Calculated properties

- iridium sulfide Ir3S8 in R-3, no. 148: PET-OMAD-S (machine-learned potential) unit-cell volume (hexagonal axes) 531.9 Å³, number of atoms in the cell 33, volume per atom 16.12 Å³
- bismuth copper fluoride BiCuF6 in R-3, no. 148: r2SCAN meta-GGA unit-cell volume (hexagonal axes, Z = 3) 344.4 Å³
- lutetium nickel iridium boride Lu3Ni4Ir2B3 in C2, no. 5: GGA-PBE unit-cell volume 333.4 Å³, number of formula units Z 2, volume per atom 13.89 Å³
- Mn3FeCrS5 in C2221: r2SCAN+rVV10 unit-cell volume 807.6 Å³, number of formula units Z 4
- ordered Ge1.5Si1.5N4 in Pm, no. 6: MACE-MPA-0 (machine-learned potential) unit-cell volume (14 atoms) 162.1 Å³, volume per atom 11.58 Å³
- Ir-Hg-Sn compound Ir5HgSn6 in P-3m1, no. 164: r2SCAN meta-GGA unit-cell volume 245.8 Å³, number of formula units Z 1, volume per atom 20.48 Å³
- zirconium tin selenide ZrSnSe4 in P2/m, no. 10: PBE+D3(BJ) unit-cell volume 151.1 Å³, number of atoms in the cell 6
- WTa2 in Fmmm: PET-OMat-S (machine-learned potential) unit-cell volume (12 atoms) 209.7 Å³